Simulation summary

We ran PBEsol on AgCd₂InS₄ (#121) and found that its cell volume V (Z = 2) is 388.5 Å³.

When Ta2Ti2GeSi (P4mm) is calculated with OFR2, the cell volume V is 93.95 Å³ and the number of formula units Z is 1.

We ran r2SCAN on Sc₂CdN (#63) and found that its cell volume V (Z = 4) is 264.2 Å³.

We ran PET-MAD-S 1.6 (machine-learned potential) on K3Ag3P2 (R-3m) and found that its cell volume V (hexagonal axes) is 636.6 Å³ and its number of atoms in the cell is 24.